DFT results

Q: What does r2SCAN give for monoclinic GaPt$_{2}$Mg$_{2}$ (C2/c)?
A: The Drude plasma energy ħΩ_p is 3.97 eV, the Fermi velocity v$_{F}$ (rms) is 6.94 ×10⁵ m/s, the product of resistivity and mean free path is 24.3 ×10⁻¹⁶ Ω m², the smallest intraband plasma frequency is 3.06 eV, the highest plasma frequency ω$_{p}$ in any direction is 5.35 eV and the ρλ along the most favorable axis is 14.9 ×10⁻¹⁶ Ω m².

Q: What does r2SCAN give for HfCuAl (Imma)?
A: The Drude plasma energy ħΩ_p is 3.96 eV, the Fermi velocity v$_{F}$ (rms) is 4.14 ×10⁵ m/s, the product of resistivity and mean free path is 14.2 ×10⁻¹⁶ Ω m², the smallest intraband plasma frequency is 3.71 eV, the highest plasma frequency ω$_{p}$ in any direction is 4.37 eV and the ρλ along the most favorable axis is 12.1 ×10⁻¹⁶ Ω m².

Task: estimate the r2SCAN result for cubic AuPtNb$_{6}$ (Pm$\bar{3}$).
Answer: Drude plasma energy ħΩ_p 3.31 eV, Fermi velocity v$_{F}$ (rms) 2.33 ×10⁵ m/s and product of resistivity and mean free path 11.8 ×10⁻¹⁶ Ω m²

Task: estimate the r2SCAN result for Ca6Ni2In (Immm).
Answer: Drude plasma energy ħΩ_p 2.36 eV, Fermi velocity v$_{F}$ (rms) 3.17 ×10⁵ m/s, product of resistivity and mean free path 31.1 ×10⁻¹⁶ Ω m², smallest intraband plasma frequency 1.74 eV, highest plasma frequency ω$_{p}$ in any direction 2.88 eV and ρλ along the most favorable axis 23.1 ×10⁻¹⁶ Ω m²

Task: estimate the r2SCAN result for cubic TlLi (Pm$\bar{3}$m).
Answer: Drude plasma energy ħΩ_p 8.92 eV, Fermi velocity v$_{F}$ (rms) 13.7 ×10⁵ m/s and product of resistivity and mean free path 8.69 ×10⁻¹⁶ Ω m²

Task: estimate the r2SCAN result for orthorhombic CuNiMg$_{14}$ (Amm2).
Answer: Drude plasma energy ħΩ_p 5.47 eV, Fermi velocity v$_{F}$ (rms) 8.59 ×10⁵ m/s, product of resistivity and mean free path 15.0 ×10⁻¹⁶ Ω m², smallest intraband plasma frequency 5.22 eV, highest plasma frequency ω$_{p}$ in any direction 5.67 eV and ρλ along the most favorable axis 14.3 ×10⁻¹⁶ Ω m²

Task: estimate the r2SCAN result for La2Pt3Ge (Fmmm).
Answer: Drude plasma energy ħΩ_p 2.08 eV, Fermi velocity v$_{F}$ (rms) 3.34 ×10⁵ m/s, product of resistivity and mean free path 41.0 ×10⁻¹⁶ Ω m², smallest intraband plasma frequency 1.80 eV, highest plasma frequency ω$_{p}$ in any direction 2.38 eV and ρλ along the most favorable axis 33.5 ×10⁻¹⁶ Ω m²

Q: What does r2SCAN give for tetragonal SnGaCuRhLa (P4/nmm)?
A: The Drude plasma energy ħΩ_p is 4.39 eV, the Fermi velocity v$_{F}$ (rms) is 5.40 ×10⁵ m/s, the product of resistivity and mean free path is 15.0 ×10⁻¹⁶ Ω m², the smallest intraband plasma frequency is 2.85 eV, the highest plasma frequency ω$_{p}$ in any direction is 4.98 eV and the ρλ along the most favorable axis is 11.4 ×10⁻¹⁶ Ω m².

Task: estimate the r2SCAN result for orthorhombic RuBi$_{2}$LaO$_{8}$ (Cmmm).
Answer: Drude plasma energy ħΩ_p 2.42 eV, Fermi velocity v$_{F}$ (rms) 3.54 ×10⁵ m/s, product of resistivity and mean free path 32.5 ×10⁻¹⁶ Ω m², smallest intraband plasma frequency 1.89 eV, highest plasma frequency ω$_{p}$ in any direction 3.21 eV and ρλ along the most favorable axis 21.3 ×10⁻¹⁶ Ω m²

Task: estimate the r2SCAN result for CaLaPt4In2 (P-6m2).
Answer: Drude plasma energy ħΩ_p 4.65 eV, Fermi velocity v$_{F}$ (rms) 6.79 ×10⁵ m/s, product of resistivity and mean free path 16.4 ×10⁻¹⁶ Ω m², smallest intraband plasma frequency 4.17 eV, highest plasma frequency ω$_{p}$ in any direction 4.87 eV and ρλ along the most favorable axis 15.3 ×10⁻¹⁶ Ω m²

Task: estimate the r2SCAN result for tetragonal PdCoCaSi$_{2}$ (I$\bar{4}$m2).
Answer: Drude plasma energy ħΩ_p 3.48 eV, Fermi velocity v$_{F}$ (rms) 4.37 ×10⁵ m/s, product of resistivity and mean free path 18.9 ×10⁻¹⁶ Ω m², smallest intraband plasma frequency 3.40 eV, highest plasma frequency ω$_{p}$ in any direction 3.63 eV and ρλ along the most favorable axis 18.9 ×10⁻¹⁶ Ω m²

Task: estimate the r2SCAN result for Mn2Ni5Sn (Pbam).
Answer: Drude plasma energy ħΩ_p 4.15 eV, Fermi velocity v$_{F}$ (rms) 4.72 ×10⁵ m/s, product of resistivity and mean free path 16.3 ×10⁻¹⁶ Ω m², smallest intraband plasma frequency 3.81 eV, highest plasma frequency ω$_{p}$ in any direction 4.60 eV and ρλ along the most favorable axis 12.0 ×10⁻¹⁶ Ω m²

Q: What does r2SCAN give for hexagonal Bi$_{2}$FeSc$_{6}$ (P$\bar{6}$2m)?
A: The Drude plasma energy ħΩ_p is 1.73 eV, the Fermi velocity v$_{F}$ (rms) is 1.99 ×10⁵ m/s, the product of resistivity and mean free path is 36.0 ×10⁻¹⁶ Ω m², the smallest intraband plasma frequency is 1.68 eV, the highest plasma frequency ω$_{p}$ in any direction is 1.82 eV and the ρλ along the most favorable axis is 31.6 ×10⁻¹⁶ Ω m².

Q: What does r2SCAN give for Cu3Au-type Ir$_{3}$Nb?
A: The Drude plasma energy ħΩ_p is 5.53 eV, the Fermi velocity v$_{F}$ (rms) is 7.50 ×10⁵ m/s and the product of resistivity and mean free path is 12.7 ×10⁻¹⁶ Ω m².

Task: estimate the r2SCAN result for orthorhombic Ni$_{5}$NbTi$_{6}$ (Cmmm).
Answer: Drude plasma energy ħΩ_p 2.91 eV, Fermi velocity v$_{F}$ (rms) 2.29 ×10⁵ m/s, product of resistivity and mean free path 14.3 ×10⁻¹⁶ Ω m², smallest intraband plasma frequency 2.68 eV, highest plasma frequency ω$_{p}$ in any direction 3.07 eV and ρλ along the most favorable axis 13.0 ×10⁻¹⁶ Ω m²

Q: What does r2SCAN give for tetragonal CoGdSi (P4/nmm)?
A: The Drude plasma energy ħΩ_p is 2.85 eV, the Fermi velocity v$_{F}$ (rms) is 3.20 ×10⁵ m/s, the product of resistivity and mean free path is 20.8 ×10⁻¹⁶ Ω m², the smallest intraband plasma frequency is 1.92 eV, the highest plasma frequency ω$_{p}$ in any direction is 3.21 eV and the ρλ along the most favorable axis is 16.6 ×10⁻¹⁶ Ω m².